First-principles data

YRuSi (space group P4/nmm, no. 129) / r²SCAN / unit cell volume: 115.1 Å³ / number of atoms in the cell: 6
WAl12 (space group P3) / r²SCAN / unit cell volume (Z = 3): 610.7 Å³ / volume per atom: 15.66 Å³
HfCuAl (space group F-43m, no. 216) / GGA-PBEsol / conventional cell volume (Z = 4): 208.1 Å³
LuTlSSe (space group P-6m2) / optB88-vdW (remark: doubtful: the cell isn't fully relaxed) / volume of the unit cell (Z = 2): 213.8 Å³
Cd5HgO6 (space group C2/m, no. 12) / rev-vdW-DF2 / unit cell volume: 325.7 Å³ / number of atoms in the cell: 24
zinc-blende ZnSe (space group F-43m) / GGA-PBEsol / cell volume (8 atoms): 178.9 Å³ / volume per atom: 22.37 Å³
D022 ZrAl3 (space group I4/mmm) / r²SCAN / cell volume (8 atoms): 139.4 Å³
Na2ZrS3 (space group Imm2, no. 44) / r²SCAN / unit cell volume: 253.1 Å³ / number of formula units Z: 2
Sr2PbZrO6 (space group P21/c, no. 14) / r²SCAN / volume of the unit cell: 285.4 Å³ / number of atoms in the cell: 20 / volume per atom: 14.27 Å³
Na2Sn(SeO4)2 (space group R-3m, no. 166) / r²SCAN / volume of the conventional unit cell (hexagonal axes): 523.4 Å³ / number of atoms in the cell: 39 / volume per atom: 13.42 Å³
Ga4BAs5 (space group I-4, no. 82) / PET-MAD-S 1.6 (machine-learned potential) / cell volume V: 411.3 Å³ / number of atoms in the cell: 20
Na3Bi3US8 (space group R-3m) / r²SCAN+rVV10 / unit cell volume (hexagonal axes): 1126 Å³ / number of atoms in the cell: 45
InGaN2 (space group Pmc21, no. 26) / LDA / unit-cell volume: 103.7 Å³ / number of formula units Z: 2
GeSi3O8 (space group Cmmm, no. 65) / r²SCAN+rVV10 / conventional cell volume (24 atoms): 194.7 Å³ / volume per atom: 8.114 Å³
SiSe2 (silicon diselenide) (space group Ibam, no. 72) / r²SCAN / cell volume: 1066 Å³ / number of formula units Z: 12 / volume per atom: 29.60 Å³
ScTiMn4 (space group F-43m, no. 216) / GGA-PBEsol / unit-cell volume (24 atoms): 307.1 Å³
ZnSiAsP (space group Cc, no. 9) / r²SCAN+rVV10 / volume of the unit cell: 319.4 Å³ / number of formula units Z: 4 / volume per atom: 19.96 Å³
La6Tl3In (space group Pmm2) / r²SCAN / cell volume: 329.7 Å³ / number of atoms in the cell: 10
L12 ScPd3 (space group Pm-3m) / GGA-PBE / volume of the conventional unit cell: 64.53 Å³ / number of formula units Z: 1
Ca6ZrSe8 (space group Fm-3m, no. 225) / HSE / unit cell volume (Z = 4): 1641 Å³ / volume per atom: 27.36 Å³
GdCr(NH2)6 (space group R-3, no. 148) / r²SCAN+rVV10 / conventional cell volume (hexagonal axes): 469.2 Å³ / number of atoms in the cell: 60 / volume per atom: 7.820 Å³
Li2BaCaAs2 (space group P-3m1, no. 164) / vdW-DF3-opt2 / conventional cell volume: 138.7 Å³ / number of atoms in the cell: 6 / volume per atom: 23.11 Å³
Cs3Rb2AuSbAs (space group R3m, no. 160) / PET-OMAD-S (machine-learned potential) / unit cell volume (hexagonal axes, 24 atoms): 931.0 Å³
TiNbNi2Zn2 (space group P-3m1, no. 164) / GAM / unit cell volume: 83.79 Å³ / number of atoms in the cell: 6